DFT results

[MACE-MPA-0 (machine-learned potential)] SbScO3 (R3m): ΔE_f = -2.6 eV per atom
[r2SCAN] TiSrLi2S4 (I-42m): energy separation ΔE to the next valence band = 0.38 eV
[GW (G0W0@PBEsol)] HfSi2O6 (C2): calculated minimum direct energy gap = 7.835 eV
[PBEsol+DMFT at 600 K with a fixed double counting] Co7Si (Im-3m), double counting: fixed, bands: pbesol, kelvin: 600: magnetic-ion contribution to the states at the poorer edge of the DMFT gap (0 if there is no gap or a wide band sets it) = 0.00 %, DMFT lasting moment m averaged over the Co sites = 0.96 Bohr magnetons
[r2SCAN] PtIr2Ti (P4/mmm): N(E_F) including spin-orbit coupling = 0.36 per eV per atom, cohesive energy with SOC = 6.47 eV per atom
[r2SCAN] La4CO2S (P2/m): La 5d projected DOS at the Fermi level (states/eV per La atom) = 0.50, La 4f projected DOS at the Fermi level (states/eV per La atom) = 0.094, C 2p projected DOS at the Fermi level (states/eV per C atom) = 0.13, O 2p projected DOS at the Fermi level (states/eV per O atom) = 0.050, S 3p projected DOS at the Fermi level (states/eV per S atom) = 0.041
[r2SCAN] Ga2Pd2MgY (P-3m1) (remark: metallic, and in good metals electrons carry most of the heat): bulk modulus divided by modulus of rigidity = 2.95, compressional wave velocity = 4.51 km s⁻¹, transverse elastic wave velocity v_t = 2.18 km s⁻¹, mean sound speed = 2.45 km s⁻¹, Debye characteristic temperature = 277 K, κ_min = 0.71 W/m-K
[r2SCAN+rVV10] Li2S(111)/BaTe(100) stack: ideal work of separation = 0.378 J/m^2, minimum distance across the interface d_min = 2.74 angstrom, interface dipole potential step ΔV = -0.494 eV
[r2SCAN] Fe2ZrP2 (I4/mmm): ρλ along the worst axis = 18.2 ×10⁻¹⁶ Ω m²
[r2SCAN] Fe4Co8Al3P (P4/mmm): ΔE_f = -0.3 eV per atom
[r2SCAN+rVV10 shifted to the HSE06 gap] ZrCs2Se3 (Cmcm): calculated energy difference ΔE (absorption onset minus band gap) = 0.01 eV, direct optical absorption onset E_onset at 10 μm⁻¹ = 2.28 eV, absorption coefficient at 589 nm from direct transitions = 0.00 per μm, ideal solar conversion efficiency of a 0.5 micron thick PV cell without phonon-assisted absorption = 19.3 %
[r2SCAN] InPt2Y2 (P4/mbm): occupation n_4d per Y atom = 2.0, band center ε_4d − E_F of occupied Y states = -2.85 eV, occupation n_5d per Pt atom = 9.0, band center ε_5d − E_F of occupied Pt states = -3.35 eV, occupation n_5s per In atom = 1.2, band center ε_5s − E_F of occupied In states = -5.74 eV
[HSE06+BSE] ordered Si0.5Ge0.5O2 (P1): binding energy of the first direct exciton = 1.369 eV, lowest bright exciton energy = 5.778 eV, refractive index at 589 nm including excitonic effects = 1.619
[r2SCAN+U] Li2CrCl4 (C2/c): energy offset ΔE to the next same-spin valence band = 0.88 eV
[RPBE] Au2InAl3 (R-3m), (0001) surface, slab: large: adsorption energy of atomic oxygen at the GGA-RPBE level = 0.69 eV
[r2SCAN+U] MnFe3P4O16 (Pmn21): occupation n_3d per Mn atom = 4.9, manganese 3d band centre (filled states only, valence band top at zero) = -3.30 eV, occupation n_3d per Fe atom = 5.6, iron 3d band centre (filled states only, valence band top at zero) = -5.93 eV, occupation n_3p per P atom = 1.0, phosphorus 3p band centre (filled states only, valence band top at zero) = -5.36 eV
[DD-RSH-CAM] Bi2O2Se (C2/c), selenium monovacancy (V_Se) (remark: further charges may be stable; From another starting structure this defect rearranged the whole cell, so a lower form exists, its energies are upper limits, and its levels may be wrong): (2+/1+) defect level above the top of the valence band = 1.65 eV, (2+/1+) defect level below the bottom of the conduction band = 0.00 eV, (1+/0) defect level above the top of the valence band = 1.65 eV, (1+/0) defect level below the bottom of the conduction band = 0.00 eV
[HSE06] TaCs2Cl4F2 (C2/m): maximum absolute local magnetic moment on Ta (atomic-sphere integration) = 0.34 Bohr magnetons
[r2SCAN] Ag5SeO6 (C2/m): Ag 4d projected DOS at the Fermi level (states/eV per Ag atom) = 0.26, Se 4p projected DOS at the Fermi level (states/eV per Se atom) = 0.007, O 2p projected DOS at the Fermi level (states/eV per O atom) = 0.29
[r2SCAN] VAlBO4(011) surface (Imma): surface energy γ = 0.8 J/m^2
[GW (G0W0@r2SCAN)] InCu2BS4 (I-4): renormalisation factor Z at the valence-band maximum = 0.71, QP weight at the CBM = 0.79
[PET-OMAD-S (machine-learned potential)] BiAgCa (F-43m): ΔE_f = -0.6 eV per atom
[r2SCAN] GaNd3O6 (Cmc21): κ_L along a at 300 K (BTE, r2SCAN) = 4.41 W/m-K, phonon thermal conductivity along b at 300 K from r²SCAN Boltzmann transport calculations = 3.77 W/m-K, r2SCAN BTE lattice thermal conductivity along c at 300 K = 5.84 W/m-K, mean free path above which phonons carry half of the heat at 300 K (Boltzmann transport, r²SCAN) = 63.7 nm, average LTC at 300 K excluding isotope scattering, from r2SCAN Boltzmann transport calculations = 4.71 W/m-K, proportion of heat-carrying phonon scattering due to four-phonon interactions in an r2SCAN BTE calculation at 300 K = 5.2 %
[r2SCAN+rVV10] PuCuFrTe3 (Cmcm): ΔE_f = -1.0 eV per atom